K4Os2O9 in C2, No. 5 was studied in r2SCAN, where its cell volume V equals 1018 Å³, its number of atoms in the cell equals 60 and its volume per atom equals 16.97 Å³.